{"compound": "six-layer hexagonal BaRuO3", "method": "r²SCAN", "log-log slope of magnetic moment versus volume": 0.06, "bulk modulus [GPa]": 147}
{"compound": "BaGe(AsO4)2", "space_group": "C2/m", "method": "r²SCAN", "second-order elastic constant C44 [GPa]": 42.8, "second-order elastic constant C55 [GPa]": 43.3, "second-order elastic constant C66 [GPa]": 48.7, "second-order elastic constant C15 [GPa]": -19.9, "second-order elastic constant C25 [GPa]": -13.2, "second-order elastic constant C35 [GPa]": -17.8}
{"compound": "ZnTe", "system": "vacancy-mediated beryllium diffusion on the zinc sublattice, 2- charge state", "method": "r²SCAN", "three-dimensional migration energy [eV]": 1.59, "highest transition state energy for dopant hopping [eV]": 1.59}
{"compound": "Y2Ir3Pd2B4", "space_group": "Fmmm", "method": "r²SCAN", "second-order elastic constant C44 [GPa]": 85.3, "second-order elastic constant C55 [GPa]": 60.9, "second-order elastic constant C66 [GPa]": 79.4}
{"compound": "Os2B3", "space_group": "P6_3/mmc", "method": "r²SCAN", "magnetization M [μB per atom]": 0.00}
{"compound": "InAl3BAs5", "space_group": "R3m", "system": "(11-20) surface, t_film = 5.9 Å", "method": "PET-OMAD-S (machine-learned potential)", "E_surf [J/m2]": 0.53}
{"compound": "ZrTiMoIr", "space_group": "F-43m", "system": "neutral Mo_Ir, 32 atoms per supercell", "method": "PBEsol", "D(E) averaged from about 0.4 eV below to about 0.4 eV above EF [states/eV per atom]": 0.767}
{"compound": "B2SbAs", "space_group": "Cm", "system": "under uniaxial strain of +2% in the [100] direction", "method": "PET-OMAD-S (machine-learned potential)", "ΔE vs. the undeformed cell [meV/atom]": 4.091, "uniaxial stress (+ tensile, − compressive) [GPa]": 4.104}
{"compound": "ordered RuAl0.75In2.25", "space_group": "P1", "method": "PBEsol", "enthalpy of formation [eV atom⁻¹]": -0.20}
{"compound": "BaIn2", "space_group": "Imma", "method": "PET-OMAD-S (machine-learned potential)", "enthalpy of formation [eV atom⁻¹]": -0.52}
{"compound": "MoWIrCu", "space_group": "F222", "method": "HISS", "D(E) averaged from about 0.4 eV below to about 0.4 eV above EF [states/eV per atom]": 0.607, "highest Γ-point phonon frequency of the simulation cell [cm^-1]": 248.6, "mixing energy relative to W2IrCu and Mo2IrCu in the I4/mmm structure [meV/atom]": -13.11}
{"compound": "Mg3Rh2Cu", "space_group": "P4/mmm", "method": "HSE06", "volume per atom [Å^3/atom]": 15.0}
{"compound": "K3Zn2F9", "space_group": "P-3m1", "method": "r²SCAN", "mean net atomic charge of K from Bader analysis [e]": 0.91, "mean net atomic charge of Zn from Bader analysis [e]": 1.68, "mean net atomic charge of F from Bader analysis [e]": -0.68}
{"compound": "BaZrZnAs3", "space_group": "P21/m", "method": "r2SCAN+rVV10", "unscreened Drude plasma energy [eV]": 2.60, "minimum unscreened plasma energy over polarizations [eV]": 1.40, "lowest plasmon frequency [eV]": 12.12, "total solar absorptance of an opaque surface [%]": 59, "luminous transmittance T_lum for a 10 nm thin film [%]": 50, "spectral extent of optical hyperbolicity [eV]": 0.00}
{"compound": "Ti3B4", "space_group": "Immm", "system": "(010) surface, t_film = 8.1 Å", "method": "PBEsol", "work function [eV]": 4.31}
{"compound": "La3CrWO6S3", "space_group": "P6_3/m", "system": "600 K", "method": "r²SCAN", "frequency at which the normalised accumulated lattice thermal conductivity reaches 50% [cm^-1]": 57, "frequency at which the normalised accumulated lattice thermal conductivity reaches 90% [cm^-1]": 298}
{"compound": "YMgCo", "space_group": "Cmcm", "method": "r²SCAN", "zz component of the Co electric-field-gradient tensor in its principal axis system [×10²¹ V/m²]": -3.66, "asymmetry parameter η of the Co EFG tensor": 0.80, "magnitude of the Co quadrupole coupling constant [MHz]": 37.2, "highest-frequency Co NQR line [MHz]": 7.42}
{"compound": "B2S3", "space_group": "Cmc2_1", "method": "HSE06", "theoretical energy gap [eV]": 3.04, "experimental value": "B2S3 (phase not stated): band gap 3.7 eV"}
{"compound": "HfTi2Si2", "space_group": "P4/mbm", "method": "LDA", "D(E) averaged from about 0.2 eV below to about 0.2 eV above EF [states/eV per atom]": 0.788}
{"compound": "ZnFeAlO4", "space_group": "Imma", "system": "(001) surface, top layer half a plane of Al2O4, then Zn", "method": "r2SCAN+U", "displacement of surface aluminum atoms away from the middle of the slab [angstrom]": -0.71}
{"compound": "Au3Ge4", "space_group": "C2/m", "method": "r²SCAN", "real part ε1 of the complex permittivity for 633 nm light": -17, "imaginary permittivity ε″ at 633 nm": 28}
{"compound": "Sr2AgP", "space_group": "R-3m", "method": "TPSSh", "theoretical energy gap [eV]": 1.07}
{"compound": "V2O5", "space_group": "Pmc2_1", "method": "r²SCAN", "enthalpy of formation [eV atom⁻¹]": -2.45, "experimental value": "V2O5 (Pmmn): formation enthalpy -2.3 eV/atom (298 K)"}
{"compound": "ordered NiGe0.25Si1.75", "space_group": "P-43m", "method": "r²SCAN", "volume per atom [Å^3/atom]": 13.3}